r2SCAN predicts that SrMgPd$_{5}$P$_{2}$ [P4/mmm, no. 123] has a shear modulus of 53.8 GPa, a Young's modulus of elasticity of 141 GPa, a Poisson's ratio σ of 0.31, a D$_{calc}$ of 7.98 g/cm3, a modulus of hydrostatic compression of 126 GPa and a universal anisotropy index (5G_V/G$_{R}$ + K$_{V}$/K$_{R}$ − 6) of 0.78.
Experiment gives Al2Si2O7 (metakaolinite) a density of 2.6 g/cm³ (298 K). r2SCAN predicts that Al$_{2}$Si$_{2}$O$_{7}$ [C2/c, no. 15] has a shear modulus of 88.1 GPa, a Young's modulus of elasticity of 220 GPa, a Poisson's ratio σ of 0.25, a D$_{calc}$ of 3.19 g/cm3, a modulus of hydrostatic compression of 138 GPa and a universal anisotropy index (5G_V/G$_{R}$ + K$_{V}$/K$_{R}$ − 6) of 0.50.
r2SCAN gives GdAl$_{35}$N$_{36}$ [P3m1, no. 156] a shear modulus of 123 GPa and a Young's modulus of elasticity of 308 GPa.
r2SCAN gives ScCoNi$_{2}$C [P4/mmm, no. 123] a shear modulus of 71.4 GPa, a Young's modulus of elasticity of 191 GPa, a Poisson's ratio σ of 0.34, a D$_{calc}$ of 6.83 g/cm3, a modulus of hydrostatic compression of 193 GPa and a universal anisotropy index (5G_V/G$_{R}$ + K$_{V}$/K$_{R}$ − 6) of 1.5.